{"compound": "silver palladium oxide AgPd7O12", "space_group": "P2/m", "method": "r²SCAN", "volume of the conventional unit cell [Å³]": 686.4, "number of formula units Z": 3, "volume per atom [Å³]": 11.44}
{"compound": "lanthanum lutetium oxide", "space_group": "C2/m", "method": "HSE06", "unit-cell volume [Å³]": 289.8, "number of atoms in the cell": 20}